Simulation summary

Compound & Symmetry & Theory & Formation energy [eV per atom] \\
\hline
LaMn2B6 & #71 & DFT (r2SCAN) & -0.5 \\